Fr2YAgCl6 (space group Fm-3m, cubic)
functional: r²SCAN+rVV10
field gradient Vzz (Fr): 0.00 ×10²¹ V/m²
field gradient Vzz (Ag): 0.00 ×10²¹ V/m²
field gradient Vzz (Y): 0.00 ×10²¹ V/m²
field gradient Vzz (Cl): 5.88 ×10²¹ V/m²
field gradient's asymmetry (Cl): 0.00
quadrupole coupling size (Cl): 11.6 MHz

La5BiS4 (space group C2/m, monoclinic)
functional: r²SCAN+rVV10
field gradient Vzz (Bi): -3.72 ×10²¹ V/m²
field gradient's asymmetry (Bi): 0.98
quadrupole coupling size (Bi): 38.0 MHz
highest NQR line (Bi): 5.81 MHz

ScMg2Au (space group P4mm, tetragonal)
functional: r2SCAN
field gradient Vzz (Sc): 0.59 ×10²¹ V/m²
field gradient's asymmetry (Sc): 0.00
quadrupole coupling size (Sc): 3.16 MHz
highest NQR line (Sc): 0.677 MHz

C7H7CuINO (space group P212121)
functional: r²SCAN+rVV10
field gradient Vzz (I): 26.9 ×10²¹ V/m²
field gradient's asymmetry (I): 0.86
quadrupole coupling size (I): 448 MHz
highest NQR line (I): 121 MHz

Sr2GeSe2S2 (space group P21/m, monoclinic)
functional: r²SCAN+rVV10
field gradient Vzz (Ge): 1.70 ×10²¹ V/m²
field gradient's asymmetry (Ge): 0.10
quadrupole coupling size (Ge): 8.07 MHz
highest NQR line (Ge): 1.34 MHz
field gradient Vzz (S): 12.9 ×10²¹ V/m²
field gradient's asymmetry (S): 0.07

Au2Zn2Ga (space group Pmmn, orthorhombic)
functional: r2SCAN
field gradient Vzz (Ga): 1.88 ×10²¹ V/m²
field gradient's asymmetry (Ga): 0.89
quadrupole coupling size (Ga): 7.79 MHz
highest NQR line (Ga): 4.38 MHz

BaMgZn2Al (space group I4mm, tetragonal)
functional: r2SCAN
field gradient Vzz (Ba): 1.27 ×10²¹ V/m²
field gradient's asymmetry (Ba): 0.00
quadrupole coupling size (Ba): 7.24 MHz
highest NQR line (Ba): 3.62 MHz
field gradient Vzz (Mg): -0.31 ×10²¹ V/m²
field gradient's asymmetry (Mg): 0.00

Ag2ZnCoF6 (space group P21/c, monoclinic)
functional: r²SCAN+U
field gradient Vzz (Co): 9.40 ×10²¹ V/m²
field gradient's asymmetry (Co): 0.11
quadrupole coupling size (Co): 95.4 MHz
highest NQR line (Co): 20.4 MHz

Ba7AgAu4 (space group Cm, monoclinic)
functional: r2SCAN
field gradient Vzz (Ag): -3.35 ×10²¹ V/m²
field gradient's asymmetry (Ag): 0.13

YFe5Al7 (space group Imm2, orthorhombic)
functional: r2SCAN
field gradient Vzz (Y): 2.87 ×10²¹ V/m²
field gradient's asymmetry (Y): 0.43

FeNiAs (space group P4/nmm, tetragonal)
functional: r2SCAN
field gradient Vzz (Fe): 3.14 ×10²¹ V/m²
field gradient's asymmetry (Fe): 0.00
field gradient Vzz (Ni): -1.62 ×10²¹ V/m²
field gradient's asymmetry (Ni): 0.00
quadrupole coupling size (Ni): 6.35 MHz
highest NQR line (Ni): 3.17 MHz

Cu3MoS4 (space group P-43m, cubic)
functional: r2SCAN
field gradient Vzz (Cu): -2.19 ×10²¹ V/m²
field gradient's asymmetry (Cu): 0.00
quadrupole coupling size (Cu): 11.6 MHz
highest NQR line (Cu): 5.82 MHz
field gradient Vzz (Mo): 0.00 ×10²¹ V/m²
field gradient Vzz (S): -0.76 ×10²¹ V/m²

Ti2Pd9Ag (space group P4/mmm, tetragonal)
functional: r2SCAN
field gradient Vzz (Ti): -0.10 ×10²¹ V/m²
field gradient's asymmetry (Ti): 0.00
quadrupole coupling size (Ti): 0.595 MHz
highest NQR line (Ti): 0.128 MHz
field gradient Vzz (Ag): 2.48 ×10²¹ V/m²
field gradient's asymmetry (Ag): 0.00

Sr2C2At (space group C2/c, monoclinic)
functional: r²SCAN+rVV10
field gradient Vzz (Sr): -5.07 ×10²¹ V/m²
field gradient's asymmetry (Sr): 0.29
quadrupole coupling size (Sr): 37.4 MHz
highest NQR line (Sr): 6.19 MHz
field gradient Vzz (C): -6.09 ×10²¹ V/m²
field gradient's asymmetry (C): 0.11

KTlB2Cl8 (space group R-3, rhombohedral)
functional: r²SCAN+rVV10
field gradient Vzz (K): -0.08 ×10²¹ V/m²
field gradient's asymmetry (K): 0.00
quadrupole coupling size (K): 0.116 MHz
highest NQR line (K): 0.058 MHz
field gradient Vzz (Tl): -5.34 ×10²¹ V/m²
field gradient's asymmetry (Tl): 0.00

NaMgPuCl6 (space group P-31c, trigonal)
functional: r²SCAN+U
field gradient Vzz (Na): -0.033 ×10²¹ V/m²
field gradient's asymmetry (Na): 0.50
quadrupole coupling size (Na): 0.082 MHz
highest NQR line (Na): 0.043 MHz
field gradient Vzz (Mg): -0.024 ×10²¹ V/m²
field gradient's asymmetry (Mg): 0.82